First-principles data

Within SOGGA, Hg2SSe (R3m) (R3m order with 38% unlike pairs) (remark: doubtful: it includes the strain energy of another functional's geometry) is found to have a ΔE relative to the R3m ordered structure (25% unlike pairs) of 0.033 meV atom⁻¹.